formula & space group & theory & remark & result \\
\hline
CrMn2Pd & I4/mmm, No. 139 & r²SCAN & - & conventional cell volume (16 atoms) 235.4 Å³ \\
BaZnAl & Cmcm & r2SCAN+rVV10 & - & conventional cell volume (12 atoms) 368.4 Å³ \\
AsIrRb & P4/nmm, No. 129 & r²SCAN & - & conventional cell volume (6 atoms) 186.1 Å³; volume per atom 31.01 Å³ \\
MnNi2TiO6 & R3 & GGA-PBEsol & - & conventional cell volume (hexagonal axes) 281.5 Å³; number of atoms in the cell 30 \\
B4FeMn3 & Pm, No. 6 & GGA-PBEsol & - & conventional cell volume (Z = 1) 64.05 Å³ \\
BN3Sc2 & P3m1, No. 156 & MACE-MPA-0 (machine-learned potential) & - & conventional cell volume (6 atoms) 70.34 Å³ \\
Nb2O5 & C2/m, No. 12 & r²SCAN & doubtful: a label or description may not fit the structure that was computed & conventional cell volume 241.0 Å³; number of atoms in the cell 14 \\
AlSi3Sr2 & P-6m2, No. 187 & r2SCAN-L & - & conventional cell volume (Z = 1) 141.9 Å³ \\
H & Cmmm, No. 65 & LDA & - & conventional cell volume 33.28 Å³; number of atoms in the cell 4 \\
ReAlSn & I4mm & WC & - & conventional cell volume (6 atoms) 97.97 Å³ \\
Bi3Ir2I3 & R32 & rev-vdW-DF2 & - & conventional cell volume (hexagonal axes, Z = 3) 687.8 Å³; volume per atom 28.66 Å³ \\
AlNiPdTi & F-43m, No. 216 & r²SCAN & - & conventional cell volume (16 atoms) 221.0 Å³ \\
CaIr4Y & P-6m2, No. 187 & r²SCAN & - & conventional cell volume 212.8 Å³; number of formula units Z 2 \\
Sr2FeSO6 & Fm-3m & PET-OMat-S (machine-learned potential) & - & conventional cell volume 451.0 Å³; number of atoms in the cell 40 \\
Rh2RuTi & P4/mmm, No. 123 & r²SCAN & - & conventional cell volume (4 atoms) 55.82 Å³ \\
HfRu6Zn & P-6m2 & r2SCAN+rVV10 & - & conventional cell volume 114.0 Å³; number of formula units Z 1; volume per atom 14.24 Å³ \\
O4PtV & Cmmm, No. 65 & r²SCAN & - & conventional cell volume (12 atoms) 124.1 Å³ \\
C6H3F3 & C2/c, No. 15 & r2SCAN+D3(BJ) & - & conventional cell volume (48 atoms) 514.7 Å³; volume per atom 10.72 Å³ \\
Al2CoCu & P4/mmm, No. 123 & SevenNet-l3i5 (machine-learned potential) & - & conventional cell volume 49.76 Å³; number of formula units Z 1 \\
Ni2Si2Zr & I4/mmm, No. 139 & AM05 & - & conventional cell volume 133.7 Å³; number of formula units Z 2 \\
GeIrV & F-43m, No. 216 & r²SCAN & - & conventional cell volume (Z = 4) 195.2 Å³ \\
Zr3O & P6322 & GGA-PBEsol & - & conventional cell volume 139.2 Å³; number of atoms in the cell 8 \\
Al3Pt5 & Pbam, No. 55 & r²SCAN & - & conventional cell volume (16 atoms) 232.4 Å³ \\
AgAuCl6 & R-3, No. 148 & HISS & - & conventional cell volume (hexagonal axes, 24 atoms) 597.5 Å³; volume per atom 24.89 Å³ \\
Ag2Cl2CsI & P21/m, No. 11 & r2SCAN+SOC & - & conventional cell volume (12 atoms) 398.9 Å³ \\
NaScSe2 & P3m1, No. 156 & HSEsol & - & conventional cell volume (4 atoms) 99.37 Å³; volume per atom 24.84 Å³ \\
NiPt3Si4 & Pm, No. 6 & GGA-PBEsol & - & conventional cell volume (8 atoms) 113.2 Å³; volume per atom 14.15 Å³ \\
Pd3W & Fmmm, No. 69 & SOGGA & - & conventional cell volume 230.2 Å³; number of formula units Z 4; volume per atom 14.39 Å³ \\
ordered Ta0.5Nb0.5C & C2/m, No. 12 & PET-MAD-S 1.6 (machine-learned potential) & - & conventional cell volume (24 atoms) 269.4 Å³; volume per atom 11.23 Å³ \\
CIn2Te & R-3m, No. 166 & GGA-PBE & - & conventional cell volume (hexagonal axes) 251.3 Å³; number of formula units Z 3 \\
Dy3CuSiS7 & P63 & r²SCAN & - & conventional cell volume 479.3 Å³; number of formula units Z 2; volume per atom 19.97 Å³ \\
Rh3Cu4 & I4/mmm & r²SCAN & - & conventional cell volume 175.8 Å³; number of formula units Z 2; volume per atom 12.56 Å³ \\